Simulation summary

r2SCAN+U+rVV10 gives chromium(III) oxychloride (CrOCl) [Pmmn] a formation energy of -1.94 eV/atom. In experiments on it, the formation enthalpy is -139 kcal/mol.
PET-MAD-S 1.6 (machine-learned potential) predicts that Pt3Hf2 [Cmcm] has a shear modulus (Hill average) of 58.39 GPa, a Young's modulus (Hill average) of 155.7 GPa, a Poisson's ratio (Hill average) of 0.333, a longitudinal speed of sound in a polycrystal of 3.620 km/s, a transverse speed of sound in a polycrystal of 1.811 km/s and an elastic Debye temperature of 232.6 K.
r2SCAN with spin–orbit coupling predicts that Sn3MgCu2S8 [R-3m] (remark: The undoped crystal's own electrons and holes change the coefficient by 10 μV/K or more up to 10¹⁸ per cm³ at 600 K and up to 10¹⁹ at 900 K, and the second set's often at heavier doping and lower temperature too. Those values, of which some even have their sign reversed, hang on the gap, and on giving electrons and holes the same relaxation time. r2SCAN usually makes a gap too narrow. HSE06 gives these bands a gap of 1.40 eV) has a undoped conductivity over relaxation time (600 K) of 0.0072 ×10¹⁸ per Ω m s and a undoped conductivity over relaxation time (900 K) of 0.17 ×10¹⁸ per Ω m s.
DFT (r2SCAN) gives a (100)-oriented IrCoTaMg surface [F-43m] (CoIr-terminated, with MgTa beneath) a work function of 4.40 eV.